PET-MAD-S 1.6 (machine-learned potential) predicts that Ag3AsSe3 (R3c) has a cell volume V (hexagonal axes, 42 atoms) of 1006 Å³.

r²SCAN gives Ag6AsPO8 (P23) a cell volume V of 225.0 Å³ and a number of atoms in the cell of 16.

r²SCAN predicts that Fe4Ni3 (P-1) has a cell volume V of 158.2 Å³ and a number of atoms in the cell of 14.

PET-OMAD-S (machine-learned potential) predicts that PbZn3Se2Te2 (Cm) has a cell volume V (16 atoms) of 444.5 Å³ and a volume per atom of 27.78 Å³.

GGA-PBEsol predicts that lithium fluoride (P63/mmc) has a cell volume V of 37.72 Å³, a number of atoms in the cell of 4 and a volume per atom of 9.429 Å³.

r²SCAN predicts that Sc4Nb5C4N5 (I4mm) has a cell volume V of 403.6 Å³ and a number of formula units Z of 2.

r²SCAN gives HfZr4C5 (I4/mmm) a cell volume V (20 atoms) of 259.2 Å³.

PET-OMat-S+D3(BJ) (machine-learned potential) gives TeAsCl (P63mc) a cell volume V (6 atoms) of 158.3 Å³ and a volume per atom of 26.39 Å³.

r²SCAN predicts that RbAgSeTe2 (C2/c) has a cell volume V of 666.9 Å³ and a number of atoms in the cell of 20.

GGA-PBEsol predicts that AgNiSn (P42/mmc) has a cell volume V (Z = 2) of 106.6 Å³.

MACE-MPA-0 (machine-learned potential) gives Co2BiSbO8 (Immm) a cell volume V (24 atoms) of 282.4 Å³ and a volume per atom of 11.77 Å³.

GGA-PBEsol gives Ca4PSbO (I4mm) a cell volume V of 325.1 Å³, a number of atoms in the cell of 14 and a volume per atom of 23.22 Å³.

r²SCAN predicts that Y2Al3Si2 (C2/m) has a cell volume V of 266.5 Å³, a number of atoms in the cell of 14 and a volume per atom of 19.04 Å³.

r²SCAN gives Zr3Zn11 (Immm) a cell volume V of 443.2 Å³ and a number of atoms in the cell of 28.

r²SCAN gives ω-iron a cell volume V (3 atoms) of 36.87 Å³.

PET-OMat-S (machine-learned potential) gives In4GaP2As3 (R3m) a cell volume V (hexagonal axes) of 816.6 Å³ and a number of atoms in the cell of 30.

PET-OMat-S (machine-learned potential) gives SnGe2Si5 (P3m1) a cell volume V (8 atoms) of 182.9 Å³.

r²SCAN predicts that MnPdAu4 (C2/m) has a cell volume V (Z = 2) of 202.7 Å³ and a volume per atom of 16.89 Å³.

GGA-PBEsol gives Na2LiWO3F3 (R3) a cell volume V (hexagonal axes) of 374.5 Å³ and a number of formula units Z of 3.

GGA-PBEsol gives Ta3V4 (I4/mmm) a cell volume V of 210.2 Å³ and a number of formula units Z of 2.

HSE gives BaSrPd2Rh4In8 (P2/m) a cell volume V (16 atoms) of 358.5 Å³.

PET-OMAD-S (machine-learned potential) predicts that Ta2AlC MAX phase (P63/mmc) has a cell volume V of 113.1 Å³ and a number of atoms in the cell of 8.

PET-MAD-S 1.6 (machine-learned potential) gives CsKAgInCl6 (P4/nmm) a cell volume V (Z = 2) of 568.8 Å³.

PET-MAD-S 1.6+D3(BJ) (machine-learned potential) predicts that Sc2In2AlGaN6 (Cm) has a cell volume V (Z = 2) of 261.2 Å³.